With DFT (r2SCAN), we obtain for trigonal AlTiNa2Te4 in No. 164 (m/n superlattice, m = 2, n = 2) a density of electronic states g(E) within roughly 0.4 eV on either side of the Fermi level of 0.306 states/eV per atom, a spin polarization around the Fermi energy of 87.45 % and a highest spin moment of any atom of 0.935 μ_B.
Calculations on a Ba_Sr center in monoclinic LaCa3Sr2Te6 in No. 12 (1-in-6 replacement) with DFT (r2SCAN) yield a density of electronic states g(E) within roughly 0.4 eV on either side of the Fermi level of 0.301 states/eV per atom.
With r2SCAN+SOC, we obtain for an As_Si center in tetragonal Pd5Y2Si2 in No. 123 (1-in-8 replacement) a density of electronic states g(E) within roughly 0.4 eV on either side of the Fermi level of 0.304 states/eV per atom.
Calculations on orthorhombic Ti2MgO4 in No. 63 ((001) in-plane biaxial strain of -3%) with DFT-PBEsol yield a density of electronic states g(E) within roughly 0.4 eV on either side of the Fermi level of 0.372 states/eV per atom, a strain-induced change in total energy of 24.06 meV atom⁻¹ and a ⟨σ∥⟩ (tension positive) of -13.47 GPa.